Computed values

## Ti2RhCu (space group I4/mmm)
r2SCAN results
permittivity at 633 nm (ε1): -2.4
permittivity at 633 nm (ε2): 14

## C₁₄H₁₁NO₂ (space group P1̄)
r2SCAN+rVV10 results
mean Bader basin volume (C): 9.3 Å³
mean Bader basin volume (H): 6.2 Å³
mean Bader basin volume (O): 15.7 Å³
mean Bader basin volume (N): 12.9 Å³

## BaSr2Zn4 (space group Immm)
r2SCAN results
unscreened plasma energy of free electrons: 3.60 eV
least unscreened plasma energy over polarisations: 3.26 eV
lowest plasmon: 9.69 eV
plasmonic quality −ε1/ε2 at 633 nm: 1.4
sunlight absorbed by an opaque piece: 31 %
daylight through a 10 nm film: 47 %

## Ca₃Cu₂Sn₂P₄ (space group P3̄m1)
r2SCAN+rVV10 results
field gradient Vzz (Cu): 11.6 ×10²¹ V/m²
field gradient's asymmetry (Cu): 0.00
quadrupole coupling size (Cu): 61.6 MHz
highest NQR line (Cu): 30.8 MHz
field gradient Vzz (Sn): -9.62 ×10²¹ V/m²
field gradient's asymmetry (Sn): 0.00